Task: estimate the PBEsol result for Sc2PBi [P63/mmc] (+1.5% biaxial strain in the (11-20) plane, other dimensions held).
Answer: lowest q = 0 optical phonon frequency ν_opt (minus sign if imaginary) 46.32 cm⁻¹

Q: What does AK13 give for lead oxide (Pb3O4) [Pbam, no. 55] (under biaxial strain of +1.5% in the (100) plane)?
A: The ε_∞ (isotropic average) is 5.362 and the polarization-averaged long-wavelength refractive index is 2.316.
In experiments on unstrained Pb3O4 (phase not stated), the refractive index is 2.42 (powder, at 589 nm, pigment).